First-principles data

Crystal; Symmetry; Method; Remark; Result
tetragonal Hg2SnSiP4; I-4, tetragonal; HSE06 + spin-orbit coupling; -; intrinsic σ/τ at 900 K 0.0042 ×10¹⁸ per Ω m s
hexagonal TmAgSn; P6_3mc, hexagonal; r2SCAN + spin-orbit coupling; The undoped crystal's own electrons and holes change the coefficient by 10 μV/K or more up to 10²⁰ per cm³ at 300 K, up to 10²¹ at 600 K and up to 10²¹ at 900 K, and the second set's often at heavier doping and lower temperature too. Those values, of which some even have their sign reversed, hang on the overlap, and on giving electrons and holes the same relaxation time. r2SCAN can close a real gap. In the DFT code and without spin-orbit coupling, HSE06 gives these bands no gap; "intrinsic σ/τ at 300 K 86 ×10¹⁸ per Ω m s; intrinsic σ/τ at 600 K 86 ×10¹⁸ per Ω m s; intrinsic σ/τ at 900 K 86 ×10¹⁸ per Ω m s"
triclinic PtSi3As2; P1, triclinic; r2SCAN + spin-orbit coupling; The undoped crystal's own electrons and holes change the coefficient by 10 μV/K or more up to 10¹⁸ per cm³ at 600 K and up to 10¹⁹ at 900 K, and the second set's often at heavier doping and lower temperature too. Those values, of which some even have their sign reversed, hang on the gap, and on giving electrons and holes the same relaxation time. r2SCAN usually makes a gap too narrow. HSE06 gives these bands a gap of 0.76 eV; "undoped electrical conductivity over relaxation time along the best-conducting direction at 300 K 0.00015 ×10¹⁸ per Ω m s; undoped electrical conductivity over relaxation time along the best-conducting direction at 600 K 0.068 ×10¹⁸ per Ω m s; undoped electrical conductivity over relaxation time along the best-conducting direction at 900 K 0.70 ×10¹⁸ per Ω m s; undoped σ/τ along the second-best conducting axis at 300 K 0.00011 ×10¹⁸ per Ω m s; undoped σ/τ along the second-best conducting axis at 600 K 0.047 ×10¹⁸ per Ω m s; undoped σ/τ along the second-best conducting axis at 900 K 0.47 ×10¹⁸ per Ω m s"
tetragonal TaMoN; P4/nmm, tetragonal; r2SCAN + spin-orbit coupling; The undoped crystal's own electrons and holes change the coefficient by 10 μV/K or more up to 10²¹ per cm³ at 300 K, up to 10²¹ at 600 K and up to 10²¹ at 900 K, and the second set's often at heavier doping and lower temperature too. Those values hang on the overlap, and on giving electrons and holes the same relaxation time. r2SCAN can close a real gap. HSE06 gives these bands no gap; "intrinsic electrical conductivity in the a direction divided by the relaxation time at 300 K 860 ×10¹⁸ per Ω m s; intrinsic electrical conductivity in the a direction divided by the relaxation time at 600 K 850 ×10¹⁸ per Ω m s; intrinsic electrical conductivity in the a direction divided by the relaxation time at 900 K 830 ×10¹⁸ per Ω m s; intrinsic electrical conductivity in the c direction divided by the relaxation time at 300 K 78 ×10¹⁸ per Ω m s; intrinsic electrical conductivity in the c direction divided by the relaxation time at 600 K 80 ×10¹⁸ per Ω m s; intrinsic electrical conductivity in the c direction divided by the relaxation time at 900 K 82 ×10¹⁸ per Ω m s"
cubic Ba2ZnTeO6; Fm-3m, cubic; r2SCAN + spin-orbit coupling; -; intrinsic σ/τ at 900 K 0.0010 ×10¹⁸ per Ω m s
orthorhombic BaAgScSe2S; Cmcm, orthorhombic; r2SCAN + spin-orbit coupling; -; "intrinsic electrical conductivity in the a direction divided by the relaxation time at 600 K 3.7e-05 ×10¹⁸ per Ω m s; intrinsic electrical conductivity in the a direction divided by the relaxation time at 900 K 0.0042 ×10¹⁸ per Ω m s; relaxation-time-normalized electrical conductivity of the undoped crystal parallel to the b axis at 600 K 1.2e-05 ×10¹⁸ per Ω m s; relaxation-time-normalized electrical conductivity of the undoped crystal parallel to the b axis at 900 K 0.0013 ×10¹⁸ per Ω m s; intrinsic electrical conductivity in the c direction divided by the relaxation time at 600 K 1.2e-05 ×10¹⁸ per Ω m s; intrinsic electrical conductivity in the c direction divided by the relaxation time at 900 K 0.0014 ×10¹⁸ per Ω m s"
monoclinic Sr2AlSiP; P2_1/m, monoclinic; r2SCAN + spin-orbit coupling; The undoped crystal's own electrons and holes change the coefficient by 10 μV/K or more up to 10¹⁸ per cm³ at 600 K and up to 10¹⁹ at 900 K, and the second set's often at heavier doping and lower temperature too. Those values hang on the gap, and on giving electrons and holes the same relaxation time. r2SCAN usually makes a gap too narrow. HSE06 gives these bands a gap of 0.73 eV; "intrinsic σ/τ at 300 K 0.00066 ×10¹⁸ per Ω m s; intrinsic σ/τ at 600 K 0.13 ×10¹⁸ per Ω m s; intrinsic σ/τ at 900 K 0.91 ×10¹⁸ per Ω m s"
monoclinic BaCuN; C2/c, monoclinic; r2SCAN + spin-orbit coupling; The undoped crystal's own electrons and holes change the coefficient by 10 μV/K or more up to 10²⁰ per cm³ at 300 K, up to 10²⁰ at 600 K and up to 10²¹ at 900 K, and the second set's often at heavier doping and lower temperature too. Those values, of which some even have their sign reversed, hang on the gap, and on giving electrons and holes the same relaxation time. r2SCAN can close a real gap. HSE06 gives these bands a gap of 0.55 eV; "undoped electrical conductivity over relaxation time along the best-conducting direction at 300 K 2.4 ×10¹⁸ per Ω m s; undoped electrical conductivity over relaxation time along the best-conducting direction at 600 K 5.4 ×10¹⁸ per Ω m s; undoped electrical conductivity over relaxation time along the best-conducting direction at 900 K 8.6 ×10¹⁸ per Ω m s; undoped σ/τ along the second-best conducting axis at 300 K 2.0 ×10¹⁸ per Ω m s; undoped σ/τ along the second-best conducting axis at 600 K 4.5 ×10¹⁸ per Ω m s; undoped σ/τ along the second-best conducting axis at 900 K 7.4 ×10¹⁸ per Ω m s"